First-principles data

DFT (r2SCAN) run on V4C3 in R-3m finished: unscreened intraband plasma energy = 2.72 eV, lowest unscreened intraband plasma energy over electric-field directions = 2.04 eV, position of the lowest plasmon resonance = 12.84 eV, plasmonic quality factor −ε_1/ε_2 at 633 nm = 0.05, solar-weighted absorptance of an optically thick sample = 39 %, light transmittance τ_v of a 10 nm layer = 19 %
DFT (r2SCAN) run on Zr₃CuO in Cmcm, No. 63 finished: unscreened intraband plasma energy = 3.07 eV, lowest unscreened intraband plasma energy over electric-field directions = 2.19 eV, position of the lowest plasmon resonance = 15.11 eV, plasmonic quality factor −ε_1/ε_2 at 633 nm = 0.05, solar-weighted absorptance of an optically thick sample = 45 %, light transmittance τ_v of a 10 nm layer = 23 %
DFT (r2SCAN) run on Ti3Co4In in R-3m finished: unscreened intraband plasma energy = 2.40 eV, lowest unscreened intraband plasma energy over electric-field directions = 2.32 eV, position of the lowest plasmon resonance = 15.01 eV, solar-weighted absorptance of an optically thick sample = 47 %, light transmittance τ_v of a 10 nm layer = 15 %, spectral width of the hyperbolic regime = 0.00 eV
DFT (r2SCAN) run on Fe2Co3 in C2/m finished: unscreened intraband plasma energy = 7.31 eV, lowest unscreened intraband plasma energy over electric-field directions = 7.21 eV, position of the lowest plasmon resonance = 6.88 eV, plasmonic quality factor −ε_1/ε_2 at 633 nm = 0.22, solar-weighted absorptance of an optically thick sample = 34 %, light transmittance τ_v of a 10 nm layer = 26 %
DFT (r2SCAN) run on La₂ScCu₃Ge₄ in P-4m2, No. 115 finished: unscreened intraband plasma energy = 2.57 eV, lowest unscreened intraband plasma energy over electric-field directions = 0.99 eV, position of the lowest plasmon resonance = 14.28 eV, solar-weighted absorptance of an optically thick sample = 47 %, light transmittance τ_v of a 10 nm layer = 21 %, spectral width of the hyperbolic regime = 0.20 eV
DFT (r2SCAN) run on LaRh₂Al₂ in P4/nmm, No. 129 finished: unscreened intraband plasma energy = 3.78 eV, lowest unscreened intraband plasma energy over electric-field directions = 2.95 eV, position of the lowest plasmon resonance = 13.78 eV, solar-weighted absorptance of an optically thick sample = 40 %, light transmittance τ_v of a 10 nm layer = 23 %, spectral width of the hyperbolic regime = 0.00 eV
DFT (r2SCAN) run on La₂Pd₃Ga₄Ge in P-4m2, No. 115 finished: unscreened intraband plasma energy = 4.07 eV, lowest unscreened intraband plasma energy over electric-field directions = 2.46 eV, position of the lowest plasmon resonance = 12.96 eV, plasmonic quality factor −ε_1/ε_2 at 633 nm = 0.37, solar-weighted absorptance of an optically thick sample = 38 %, light transmittance τ_v of a 10 nm layer = 28 %
DFT (r2SCAN) run on LaNiIn₃ in I4mm, No. 107 finished: unscreened intraband plasma energy = 4.52 eV, position of the lowest plasmon resonance = 11.76 eV, solar-weighted absorptance of an optically thick sample = 43 %, light transmittance τ_v of a 10 nm layer = 24 %, spectral width of the hyperbolic regime = 0.00 eV, mean imaginary dielectric constant ε₂ due to interband transitions at wavelengths of 800 to 2500 nm = 28
DFT (r2SCAN) run on Ba₂PtGa₃ in Fmmm, No. 69 finished: unscreened intraband plasma energy = 3.58 eV, lowest unscreened intraband plasma energy over electric-field directions = 1.61 eV, position of the lowest plasmon resonance = 10.11 eV, plasmonic quality factor −ε_1/ε_2 at 633 nm = 0.81, solar-weighted absorptance of an optically thick sample = 43 %
DFT (r2SCAN) run on YSc₂As₃ in P-3m1, No. 164 finished: unscreened intraband plasma energy = 2.36 eV, position of the lowest plasmon resonance = 16.81 eV, solar-weighted absorptance of an optically thick sample = 59 %, light transmittance τ_v of a 10 nm layer = 33 %, spectral width of the hyperbolic regime = 0.00 eV, mean imaginary dielectric constant ε₂ due to interband transitions at wavelengths of 800 to 2500 nm = 7.2
r2SCAN+rVV10 run on AgTe₂ in P6₃/mmc, No. 194 finished: unscreened intraband plasma energy = 3.98 eV, lowest unscreened intraband plasma energy over electric-field directions = 3.76 eV, position of the lowest plasmon resonance = 13.51 eV, plasmonic quality factor −ε_1/ε_2 at 633 nm = 0.26, solar-weighted absorptance of an optically thick sample = 50 %
DFT (r2SCAN) run on Mg₆RhPd in I4/mmm, No. 139 finished: unscreened intraband plasma energy = 5.49 eV, lowest unscreened intraband plasma energy over electric-field directions = 4.94 eV, position of the lowest plasmon resonance = 11.14 eV, plasmonic quality factor −ε_1/ε_2 at 633 nm = 0.61, solar-weighted absorptance of an optically thick sample = 28 %, light transmittance τ_v of a 10 nm layer = 25 %
DFT (r2SCAN) run on Ti₂Co₂Au in P4/mbm, No. 127 finished: unscreened intraband plasma energy = 2.70 eV, lowest unscreened intraband plasma energy over electric-field directions = 2.48 eV, position of the lowest plasmon resonance = 11.76 eV, solar-weighted absorptance of an optically thick sample = 42 %, light transmittance τ_v of a 10 nm layer = 17 %, spectral width of the hyperbolic regime = 0.00 eV
DFT (r2SCAN) run on ZrIn₂Al in I-4m2, No. 119 finished: unscreened intraband plasma energy = 4.50 eV, lowest unscreened intraband plasma energy over electric-field directions = 4.22 eV, position of the lowest plasmon resonance = 13.54 eV, solar-weighted absorptance of an optically thick sample = 47 %, light transmittance τ_v of a 10 nm layer = 13 %, spectral width of the hyperbolic regime = 0.00 eV
DFT (r2SCAN) run on Nb₂W₂Mo₃ in C2/m, No. 12 finished: unscreened intraband plasma energy = 6.91 eV, lowest unscreened intraband plasma energy over electric-field directions = 6.59 eV, position of the lowest plasmon resonance = 10.94 eV, plasmonic quality factor −ε_1/ε_2 at 633 nm = 0.10, solar-weighted absorptance of an optically thick sample = 34 %, light transmittance τ_v of a 10 nm layer = 17 %
DFT (r2SCAN) run on Ca2CoRu3B4 in P-4m2 finished: unscreened intraband plasma energy = 2.94 eV, lowest unscreened intraband plasma energy over electric-field directions = 1.45 eV, position of the lowest plasmon resonance = 14.58 eV, solar-weighted absorptance of an optically thick sample = 60 %, light transmittance τ_v of a 10 nm layer = 44 %, spectral width of the hyperbolic regime = 0.00 eV